KAgTe [P63/mmc] by SevenNet-l3i5 (machine-learned potential) -> unit cell volume 199.3 Å³, number of atoms in the cell 6
Lu₂SeS₂ [C2/c, monoclinic] by r2SCAN+rVV10 -> unit cell volume (20 atoms) 489.2 Å³
Cu₃RbTeSe [P3m1, trigonal] by r²SCAN -> unit cell volume 176.5 Å³, number of formula units Z 1
CrZnTeO₆ [P-31c, trigonal] by r²SCAN -> unit cell volume 194.8 Å³, number of atoms in the cell 18, volume per atom 10.82 Å³
SrRhPuO6 [P-31c] by r2SCAN+U -> unit cell volume 263.9 Å³, number of atoms in the cell 18
In₈P₂As₄BiSb [I-42m, tetragonal] by PBEsol -> unit cell volume 938.8 Å³, number of atoms in the cell 32, volume per atom 29.34 Å³
ReB2-type RuB₂ [P6₃/mmc, hexagonal] by PET-OMAD-S (machine-learned potential) -> unit cell volume 52.61 Å³, number of formula units Z 2
ZnCu₂SiO₄ [P-3m1, trigonal] by PBE -> unit cell volume 89.12 Å³, number of formula units Z 1
Co₄TiGe₃ [I4/mmm, tetragonal] by PET-OMat-S (machine-learned potential) -> unit cell volume (Z = 2) 199.2 Å³, volume per atom 12.45 Å³
WAu₂Se₄ [I-42m, tetragonal] by HSE06+D3 -> unit cell volume 341.2 Å³, number of formula units Z 2
MgLiBN₂ [I-4m2, tetragonal] by PET-OMAD-S (machine-learned potential) -> unit cell volume (10 atoms) 126.6 Å³
IrRhZnGa [F-43m] by HSE06 -> unit cell volume 215.6 Å³, number of formula units Z 4
AuBaI₃ [P4/nmm, tetragonal] by HSE06 -> unit cell volume (10 atoms) 476.4 Å³, volume per atom 47.64 Å³
GaKSSe [R3m, rhombohedral] by r2SCAN+D3(BJ) -> unit cell volume (hexagonal axes, 24 atoms) 537.0 Å³
TiGeO₄ [P-42₁m, tetragonal] by SevenNet-l3i5 (machine-learned potential) -> unit cell volume 122.7 Å³, number of atoms in the cell 12, volume per atom 10.23 Å³
Sn₁₅Zn₈GeO₄₀ [Cm, monoclinic] by r2SCANh -> unit cell volume 1635 Å³, number of formula units Z 2
Ni₂ScBaSi₂ [P4mm, tetragonal] by PBEsol -> unit cell volume 116.9 Å³, number of formula units Z 1
PtPd2 [I4/mmm] by LDA -> unit cell volume 86.01 Å³, number of formula units Z 2, volume per atom 14.33 Å³
MoWSi₄ [C2/m, monoclinic] by RPBE -> unit cell volume 165.5 Å³, number of formula units Z 2
Ba4Ta2O9 [P63/m] by optPBE-vdW -> unit cell volume 541.8 Å³, number of atoms in the cell 30
GaCoMn [I4mm, tetragonal] by r²SCAN -> unit cell volume (Z = 2) 76.80 Å³, volume per atom 12.80 Å³
Cs₂GeTe₂ [Ibam, orthorhombic] by PET-OMAD-S+D3(BJ) (machine-learned potential) -> unit cell volume (20 atoms) 833.9 Å³
SnGe3O4 [Pm] by rVV10 -> unit cell volume (8 atoms) 139.3 Å³
Ca₃O₂ [P4/nmm, tetragonal] by r²SCAN -> unit cell volume (80 atoms) 1485 Å³, volume per atom 18.56 Å³
Ga₆Co₃RuFe₂ [C2/m, monoclinic] by r2SCAN+rVV10 (remark: doubtful) -> unit cell volume (Z = 2) 293.7 Å³
IrNiY₂ [Amm2, orthorhombic] by r²SCAN -> unit cell volume (8 atoms) 166.7 Å³
CoO [Cmc2₁, orthorhombic] by HSE12s (remark: doubtful: it relaxed to a cell whose proportions differ from the given one's by over 8%) -> unit cell volume 95.76 Å³, number of formula units Z 4, volume per atom 11.97 Å³
RhIrHf₂ [Fm-3m, cubic] by PET-OMat-S (machine-learned potential) -> unit cell volume (16 atoms) 280.8 Å³, volume per atom 17.55 Å³
KO₄Cl [I-42m, tetragonal] by r²SCAN -> unit cell volume (Z = 2) 201.4 Å³, volume per atom 16.78 Å³
HfSiO [P4/nmm, tetragonal] by r²SCAN -> unit cell volume 77.70 Å³, number of formula units Z 2
ordered Hg₀.₂₅Cd₀.₇₅Se₀.₅Te₀.₅ [P3m1, trigonal] by r2SCANh -> unit cell volume 254.7 Å³, number of atoms in the cell 8
PtZn [F-43m] by r2SCAN+rVV10 -> unit cell volume 171.8 Å³, number of formula units Z 4